Computed values

When orthorhombic CsCuSe₄ [#19] is calculated with r2SCAN+rVV10, the unit cell volume is 724.3 Å³ and the number of atoms in the cell is 24. We ran DFT (PBE) on hexagonal YPdIn [#189] and found that its unit cell volume (9 atoms) is 199.4 Å³.